intermetallic RaPt (P6$_{3}$/mmc) by r2SCAN → net moment 0.00 μB/formula unit
intermetallic ErMgHg$_{2}$ (Fm-3m) by LDA (remark: 4f moments left out) → total spin moment 0.00 μB/formula unit
intermetallic CsPt$_{3}$In$_{5}$Ga (Pmmn) by r2SCAN+rVV10 → net moment 0.00 μB/formula unit
Ba2PtSi3 (P6/mmm) by PBE → magnetic moment 0.00 μB per formula unit
nickel tin phosphide Ni$_{2}$SnP (Pnma) by r2SCAN → magnetic moment 0.00 μB per formula unit
vanadium nickel phosphide VNi$_{3}$P (P4/nmm) by r2SCAN+rVV10 (remark: the magnetic order is undecided) → net magnetic moment 1.14 μB per formula unit
Ba3Lu4O9 (R3) by r2SCAN → net magnetisation per formula unit 0.00 Bohr magnetons
gallium vanadium oxide GaV$_{2}$O$_{6}$ (Cm) by HSE06 (remark: the magnetic order is undecided) → magnetic moment 0.00 μB per formula unit
Ag$_{2}$Se (disilver selenide) (Pm-3m) by PBE → net magnetic moment 0.00 μB per formula unit
Pu3AsO3 (R-3) by r2SCAN → total spin moment 15.00 μB/formula unit
Ti12CuZn3 (P4/mmm) by r2SCAN → net moment per formula unit 0.00 μB
Zn3N2 (R-3c) by HSE06 → total spin moment 0.00 μB per formula unit
Li$_{2}$Mg$_{3}$HfW$_{2}$O$_{12}$ (R3) by r2SCAN+U → magnetic moment 0.00 μB/formula unit
KSb(AsO$_{4}$)$_{2}$ (P-3) by r2SCAN → total magnetic moment 0.00 μB/formula unit
Y$_{3}$C$_{4}$S (Immm) by r2SCAN → magnetic moment per formula unit 0.00 μB
aluminum tantalum nitride AlTaN$_{2}$ (P6$_{3}$/mmc) by r2SCAN → net moment 0.00 μB/formula unit
intermetallic SrRhBi (Pnma) by r2SCAN+rVV10 → magnetic moment 0.00 μB/formula unit
YCI (C2/m) by r2SCAN+rVV10 → total spin moment per formula unit 0.00 μB
PdNi4Cu4 (I4/mmm) by HSEsol (remark: other calculations of this phase find no net moment) → total magnetic moment 2.68 μB/formula unit
intermetallic Y$_{6}$Co$_{2}$Pd (Immm) by r2SCAN → magnetic moment per formula unit 0.52 μB
potassium vanadium selenide KV$_{2}$Se$_{4}$ (P-1) by PBE → net moment per formula unit 0.00 μB
cubic SrRuO3 (Pm-3m) by WC → total spin moment per formula unit 1.65 μB
vanadium molybdenum chloride VMoCl$_{6}$ (P-31m) by optB88-vdW (remark: another spin order may be lower) → total spin moment 3.64 μB per formula unit
CsAlMo2O8 (P-3m1) by r2SCAN → net magnetic moment 0.00 μB per formula unit